We ran revPBE on L12 Pd3Sc and found that its cell volume V (4 atoms) is 65.58 Å³.